First-principles data

[r2SCAN] Mg4CuIn3 [P4/mmm, No. 123]: colour CIELAB (L*) = 94, colour CIELAB (a*) = -2, colour CIELAB (b*) = 6, colour CIELAB (C*) = 6
[r2SCAN] Mg6Pt2Au [Immm]: colour CIELAB (L*) = 89, colour CIELAB (a*) = 1, colour CIELAB (b*) = -1, colour CIELAB (C*) = 2
[r2SCAN] La2Zn15Ga2 [R-3m, No. 166]: colour CIELAB (L*) = 87, colour CIELAB (a*) = -1, colour CIELAB (b*) = -1, colour CIELAB (C*) = 2
[r2SCAN] V4GaC2P [P-6m2]: colour CIELAB (L*) = 78, colour CIELAB (a*) = -4, colour CIELAB (b*) = 6, colour CIELAB (C*) = 7
[r2SCAN] CaAuSn [Pnma, No. 62]: colour CIELAB (L*) = 76, colour CIELAB (a*) = -2, colour CIELAB (b*) = -4, colour CIELAB (C*) = 5
[r2SCAN+rVV10] La3As2Se [Immm, No. 71]: colour CIELAB (L*) = 62, colour CIELAB (a*) = -2, colour CIELAB (b*) = 2, colour CIELAB (C*) = 3
[r2SCAN+rVV10] Bi4InSe7 [P-3m1, No. 164]: colour CIELAB (L*) = 74, colour CIELAB (a*) = 0.00, colour CIELAB (b*) = -8, colour CIELAB (C*) = 8
[r2SCAN] Ca2NiZn7 [P-4m2, No. 115]: colour CIELAB (L*) = 88, colour CIELAB (a*) = 0.00, colour CIELAB (b*) = 2, colour CIELAB (C*) = 2
[r2SCAN] BaNi2SnSb [P4/nmm, No. 129]: colour CIELAB (L*) = 67, colour CIELAB (a*) = 8, colour CIELAB (b*) = 9, colour CIELAB (C*) = 13
[r2SCAN] Ca2LaZn6 [P6/mmm]: colour CIELAB (L*) = 87, colour CIELAB (a*) = 3, colour CIELAB (b*) = 4, colour CIELAB (C*) = 6
[r2SCAN] La2Ag3ZnGa4 [P-4m2]: colour CIELAB (L*) = 79, colour CIELAB (a*) = -1, colour CIELAB (b*) = 7, colour CIELAB (C*) = 8
[r2SCAN] Li8Pb3 [R-3m, No. 166]: colour CIELAB (L*) = 65, colour CIELAB (a*) = 16, colour CIELAB (b*) = -15, colour CIELAB (C*) = 22
[r2SCAN] CaPt5As [R-3, No. 148]: colour CIELAB (L*) = 81, colour CIELAB (a*) = 0.00, colour CIELAB (b*) = 3, colour CIELAB (C*) = 3
[r2SCAN] Li4Mg2HgTl [P-4m2]: colour CIELAB (L*) = 65, colour CIELAB (a*) = 25, colour CIELAB (b*) = -30, colour CIELAB (C*) = 39
[r2SCAN] SrPd3P2 [C2/m]: colour CIELAB (L*) = 72, colour CIELAB (a*) = 7, colour CIELAB (b*) = 7, colour CIELAB (C*) = 10
[r2SCAN] U3Ni3Sn4 [I-43d, No. 220]: colour CIELAB (L*) = 74, colour CIELAB (a*) = 2, colour CIELAB (b*) = 3, colour CIELAB (C*) = 4
[r2SCAN] Sr3Ir4Ga4 [I-43m, No. 217]: colour CIELAB (L*) = 73, colour CIELAB (a*) = -8, colour CIELAB (b*) = 8, colour CIELAB (C*) = 12
[r2SCAN] Al2SiO [I-42d, No. 122]: colour CIELAB (L*) = 75, colour CIELAB (a*) = 1, colour CIELAB (b*) = 0.00, colour CIELAB (C*) = 1
[r2SCAN] Y8As3S4 [C2/m, No. 12]: colour CIELAB (L*) = 58, colour CIELAB (a*) = 7, colour CIELAB (b*) = 4, colour CIELAB (C*) = 9
[r2SCAN] YScPdZn [P4mm]: colour CIELAB (L*) = 74, colour CIELAB (a*) = 5, colour CIELAB (b*) = 12, colour CIELAB (C*) = 13
[r2SCAN] Sc8CN3 [R-3m, No. 166]: colour CIELAB (L*) = 66, colour CIELAB (a*) = 7, colour CIELAB (b*) = 17, colour CIELAB (C*) = 19
[r2SCAN] Ti6AuC4 [Cmcm, No. 63]: colour CIELAB (L*) = 73, colour CIELAB (a*) = 1, colour CIELAB (b*) = -2, colour CIELAB (C*) = 2
[r2SCAN] VW6Mo5 [Immm, No. 71]: colour CIELAB (L*) = 79, colour CIELAB (a*) = 1, colour CIELAB (b*) = 0.00, colour CIELAB (C*) = 1
[r2SCAN+U] Ba3Fe2O7 [I4/mmm, No. 139]: colour CIELAB (L*) = 50, colour CIELAB (a*) = 3, colour CIELAB (b*) = -12, colour CIELAB (C*) = 13
[r2SCAN] Y3V2N6 [I4/mmm]: colour CIELAB (L*) = 68, colour CIELAB (a*) = 1, colour CIELAB (b*) = -2, colour CIELAB (C*) = 2
[r2SCAN+rVV10] pilsenite (Bi4Te3): colour CIELAB (L*) = 88, colour CIELAB (a*) = -3, colour CIELAB (b*) = -2, colour CIELAB (C*) = 3
[r2SCAN] Y2NbRh3 [R-3m, No. 166]: colour CIELAB (L*) = 79, colour CIELAB (a*) = 0.00, colour CIELAB (b*) = 2, colour CIELAB (C*) = 2
[r2SCAN] ScNiSb2 [P4/nmm, No. 129]: colour CIELAB (L*) = 81, colour CIELAB (a*) = -1, colour CIELAB (b*) = 5, colour CIELAB (C*) = 5
[r2SCAN] Sr2Ag4ZnGa3 [P-4m2, No. 115]: colour CIELAB (L*) = 89, colour CIELAB (a*) = -1, colour CIELAB (b*) = 4, colour CIELAB (C*) = 4
[r2SCAN] CaSc3Pd8 [R3m, No. 160]: colour CIELAB (L*) = 82, colour CIELAB (a*) = 1, colour CIELAB (b*) = 2, colour CIELAB (C*) = 2
[r2SCAN] Sr2Cu6Al3 [R-3c]: colour CIELAB (L*) = 83, colour CIELAB (a*) = -3, colour CIELAB (b*) = 12, colour CIELAB (C*) = 12
[r2SCAN] full-Heusler Ni2NbSn: colour CIELAB (L*) = 74, colour CIELAB (a*) = 0.00, colour CIELAB (b*) = -6, colour CIELAB (C*) = 6